Task: estimate the GGA-PBEsol result for Hg3Be4S3Te4 in #160.
Answer: volume of the unit cell (hexagonal axes, Z = 3) 980.0 Å³

Q: What does r2SCAN meta-GGA give for Ba5Ga5Sn in P-6m2?
A: The unit cell volume (Z = 1) is 345.3 Å³ and the volume per atom is 31.39 Å³.

Task: estimate the GGA-PBEsol result for Mn2PdNi3 in #10.
Answer: volume of the unit cell 72.25 Å³ and number of formula units Z 1

Q: What does r2SCAN meta-GGA give for YMg8Cu4 in #139?
A: The cell volume (26 atoms) is 477.6 Å³.

Task: estimate the HSE06 hybrid DFT result for BaVO2H in #123.
Answer: volume of the conventional unit cell (5 atoms) 62.02 Å³

Task: estimate the vdW-DF3-opt1 result for Mg3Sc2Os in #123.
Answer: conventional cell volume 123.8 Å³ and number of atoms in the cell 6

Q: What does r2SCAN meta-GGA give for La5LiS8 in #82?
A: The cell volume V is 664.0 Å³ and the number of formula units Z is 2.

Q: What does r2SCAN meta-GGA give for ZrTa2Al4 in I4/mmm?
A: The volume of the conventional unit cell is 243.9 Å³ and the number of atoms in the cell is 14.